rhombohedral Sr2MgAl intermetallic [R3m, no. 160] | PBEsol | lowest optical phonon frequency at Γ (imaginary shown as negative): 84.99 cm-1
monoclinic KCrHfS4 (potassium chromium hafnium sulfide) [Pm, no. 6] | r2SCAN | minimum Cr–S interatomic distance: 2.45 Å | minimum Hf–S interatomic distance: 2.52 Å | minimum K–S interatomic distance: 3.16 Å
orthorhombic Fe2MgO9P2 [Pnma, no. 62] | HSE06 | size of the largest magnetic moment inside any iron atomic sphere: 4.04 μ_B | size of the largest magnetic moment inside any oxygen atomic sphere: 0.11 μ_B
LiGa2Ge2 [I-42d] | anisotropic Eliashberg theory in r2SCAN | Tc within anisotropic Migdal-Eliashberg theory at the r2SCAN level: 1.3 K